DFT results

formula, space group, system, theory, result
C14H11N3S, C2, -, HSE, theoretical band gap 3.34 eV
orthorhombic VBiEu₂O₆, Cmc2₁, -, r²SCAN, electron density of states mass 5.7 m_e; effective density of conduction states at 300 K 3.4e+20 per cm³; distance to the next conduction band of its spin 0.01 eV; distance to the conduction bottom of the other spin 0.42 eV; hole mass 13 m_e; hole density of states mass 5.6 m_e
CaZn2GaSi, I-4m2, -, r²SCAN, permittivity at 633 nm (ε1) -3.3; permittivity at 633 nm (ε2) 30
tetragonal Ga₂InAs₃, I-4m2, -, r2SCAN+rVV10, bulk modulus 69 GPa
orthorhombic SnMgBa₂Te₅, Cmc2₁, -, r2SCAN+rVV10, volume 35.9 Å³/atom
cubic ordered Mg₀.₅Zn₀.₅Pt₃, Fm-3m, -, PET-OMAD-S (machine-learned potential), longitudinal speed of sound in a polycrystal 4.167 km/s; transverse speed of sound in a polycrystal 2.085 km/s; elastic Debye temperature 283.9 K
triclinic Ga₂MgTeSe₃, P1, temperature: 600 K, r2SCAN+rVV10, cubic forces at classical thermal displacements percent of harmonic 26; four phonon percent of heat carrying phonons scattering 14; tunnelling percent of conductivity 3
hexagonal TlCu₆Pt, P-6m2, -, PET-OMat-S (machine-learned potential), lowest optical phonon at the zone centre (negative if imaginary) 21.68 cm⁻¹